Simulation summary

Within HSE06, a neutral Mo-on-W antisite (Mo_{W}) (8-fold site) in Ta2W3Mo2 (C2/m) (calculated in a cell of 28 atoms) is found to have a density of states within about 0.4 eV of the Fermi level of 0.431 states/eV per atom.

Within PBEsol, FeZn6 (Fm-3m) (no spin) is found to have a density of states within about 0.4 eV of the Fermi level of 0.449 states/eV per atom and an energy relative to the ferromagnetic start of 65.60 meV per Fe atom.